Simulation summary

Within r2SCAN, Cd5STe4 (space group R3m) is found to have a lowest optical phonon at the zone centre (negative if imaginary) of 21.32 cm⁻¹, a mean lattice thermal conductivity at 300 K of 3.765 W/(m K), a lattice thermal conductivity across the c axis at 300 K of 3.836 W/(m K) and a mean lattice thermal conductivity at 300 K with a single isotope of each element of 3.811 W/(m K). Mn7Ni (space group I4/mmm, #139) was studied in MACE-MPA-0 (machine-learned potential) (remark: not the ground state), where its lowest optical phonon at the zone centre (negative if imaginary) equals 92.14 cm⁻¹. Within r2SCAN, lanthanum lutetium oxide (space group P-6m2, #187) is found to have a lowest optical phonon at the zone centre (negative if imaginary) of 80.51 cm⁻¹, a mean electronic relative permittivity of 3.439, a long-wavelength refractive index (mean over directions) of 1.855 and a birefringence (extraordinary less ordinary index) of 0.240. Within MACE-MPA-0 (machine-learned potential), MgScNiCu (space group F-43m, #216) is found to have a lowest optical phonon at the zone centre (negative if imaginary) of 95.74 cm⁻¹. RbY2TlSe4 (space group P-6m2) was studied in r2SCAN, where its lowest optical phonon at the zone centre (negative if imaginary) equals 36.43 cm⁻¹, its mean electronic relative permittivity equals 5.850, its long-wavelength refractive index (mean over directions) equals 2.419 and its birefringence (extraordinary less ordinary index) equals -0.135. Within SevenNet-l3i5 (machine-learned potential), Sr3GaO (space group Pm-3m, #221) is found to have a lowest optical phonon at the zone centre (negative if imaginary) of 61.73 cm⁻¹. Co2FeSi (space group Fm-3m, #225) ([001] axis strained uniaxially by -3.6%) was studied in PBEsol, where its lowest optical phonon at the zone centre (negative if imaginary) equals 196.6 cm⁻¹. delafossite copper(I) aluminate (space group R-3m, #166) (-1% (11-20) biaxial strain) was studied in PBEsol, where its lowest optical phonon at the zone centre (negative if imaginary) equals 150.3 cm⁻¹, its mean lattice thermal conductivity at 300 K equals 65.26 W/(m K), its lattice thermal conductivity across the c axis at 300 K equals 59.79 W/(m K), its lattice thermal conductivity along the c axis at 300 K equals 76.21 W/(m K) and its mean lattice thermal conductivity at 300 K with a single isotope of each element equals 66.30 W/(m K). As measured, unstrained CuAlO2 (delafossite, R-3m) has a thermal conductivity of 3.5 W/(m K) (298 K) and a thermal conductivity of 3.5 W/(m K) (298 K, bulk material). Within PET-OMAD-S (machine-learned potential), In3Al3P5As (space group P3m1) is found to have a lowest optical phonon at the zone centre (negative if imaginary) of 34.60 cm⁻¹, a mean lattice thermal conductivity at 300 K of 17.50 W/(m K), a lattice thermal conductivity across the c axis at 300 K of 21.54 W/(m K), a lattice thermal conductivity along the c axis at 300 K of 9.425 W/(m K) and a mean lattice thermal conductivity at 300 K with a single isotope of each element of 17.53 W/(m K). Within SevenNet-0 (machine-learned potential), Ba2SrGa2O6 (space group C2/m) is found to have a lowest optical phonon at the zone centre (negative if imaginary) of -54.84 cm⁻¹. Cd2MnI6 (space group P-31m, #162) (constrained to the Ca2MnI6 lattice) was studied in r2SCAN+rVV10, where its lowest optical phonon at the zone centre (negative if imaginary) equals 36.64 cm⁻¹. Within r2SCAN, Y2Cu2Ga (space group Cmmm, #65) is found to have a lowest optical phonon at the zone centre (negative if imaginary) of 89.48 cm⁻¹. Zr2Ti2PbAs (space group I4mm, #107) was studied in PBEsol, where its lowest optical phonon at the zone centre (negative if imaginary) equals 90.95 cm⁻¹. LaRh2Si2N (space group I4/mmm, #139) (+4.5% (100) biaxial strain) was studied in PBEsol, where its lowest optical phonon at the zone centre (negative if imaginary) equals 90.39 cm⁻¹. Within PBEsol, ScPtZn (space group P-62m, #189) is found to have a lowest optical phonon at the zone centre (negative if imaginary) of 74.27 cm⁻¹. lutetium orthoaluminate (space group P21/m, #11) was studied in r2SCAN, where its lowest optical phonon at the zone centre (negative if imaginary) equals 81.00 cm⁻¹. In2Al3As2Sb3 (space group Imm2) was studied in r2SCAN, where its lowest optical phonon at the zone centre (negative if imaginary) equals 40.98 cm⁻¹. ordered Cd0.8Zn0.2Se (space group I-4m2, #119) was studied in Stillinger-Weber (force field), where its lowest optical phonon at the zone centre (negative if imaginary) equals 50.55 cm⁻¹. Within MACE-MPA-0 (machine-learned potential), LaNiPdAs2 (space group I-4m2, #119) (+1.5% (110) biaxial strain, out-of-plane dimension fixed) is found to have a lowest optical phonon at the zone centre (negative if imaginary) of -39.73 cm⁻¹. ordered Mo1.5W1.5Pt (space group R32, #155) was studied in SevenNet-l3i5 (machine-learned potential), where its lowest optical phonon at the zone centre (negative if imaginary) equals 61.51 cm⁻¹. RuPdP (space group F-43m, #216) was studied in SOGGA, where its lowest optical phonon at the zone centre (negative if imaginary) equals 247.6 cm⁻¹. B1 zinc monoselenide (+3% (001) biaxial strain) was studied in PBEsol, where its lowest optical phonon at the zone centre (negative if imaginary) equals -57.85 cm⁻¹. Sn2PbSi (space group I-42d, #122) ([110] axis strained uniaxially by -1%) was studied in r2SCAN, where its lowest optical phonon at the zone centre (negative if imaginary) equals 34.26 cm⁻¹. TiFe4Pd (space group F-43m) (on the lattice of ZrFe4Pd) was studied in PBEsol (remark: doubtful), where its lowest optical phonon at the zone centre (negative if imaginary) equals 131.6 cm⁻¹. ordered Ba0.5Ca0.5As (space group P-6m2, #187) was studied in SevenNet-0 (machine-learned potential), where its lowest optical phonon at the zone centre (negative if imaginary) equals 79.10 cm⁻¹. Within PET-OMat-S (machine-learned potential), MnFe2Al3 (space group P4/mmm, #123) is found to have a lowest optical phonon at the zone centre (negative if imaginary) of 165.2 cm⁻¹. Within r2SCAN, ilmenite-type MgGeO3 (space group R-3) (+0.5% uniaxial strain along [0001]) is found to have a lowest optical phonon at the zone centre (negative if imaginary) of 206.4 cm⁻¹, a mean lattice thermal conductivity at 300 K of 16.87 W/(m K), a lattice thermal conductivity across the c axis at 300 K of 18.18 W/(m K), a lattice thermal conductivity along the c axis at 300 K of 14.24 W/(m K) and a mean lattice thermal conductivity at 300 K with a single isotope of each element of 17.34 W/(m K). Within HSE06+D3, Te2Se (space group P63mc, #186) ([1-100] axis strained uniaxially by +3%) is found to have a lowest optical phonon at the zone centre (negative if imaginary) of 14.13 cm⁻¹. Within PBEsol, LaYTa2O8 (space group P2, #3) (+2.4% (001) biaxial strain) is found to have a lowest optical phonon at the zone centre (negative if imaginary) of 72.54 cm⁻¹, a mean electronic relative permittivity of 4.689 and a long-wavelength refractive index (mean over directions) of 2.165. Within PBEsol, ordered Ge0.125Si0.875C (space group P-4m2, #115) is found to have a lowest optical phonon at the zone centre (negative if imaginary) of 134.9 cm⁻¹. CdY2Ag (space group P4/mmm, #123) (-2.4% (001) biaxial strain) was studied in HSE06, where its lowest optical phonon at the zone centre (negative if imaginary) equals 80.11 cm⁻¹. Within PET-OMat-S (machine-learned potential), MgTi2Pt2 (space group Immm, #71) is found to have a lowest optical phonon at the zone centre (negative if imaginary) of 89.29 cm⁻¹.